Calculated properties

DFT (r2SCAN) gives Lu(SO4)(OH) [Pnma] a unit cell volume of 364.8 Å³ and a number of formula units Z of 4.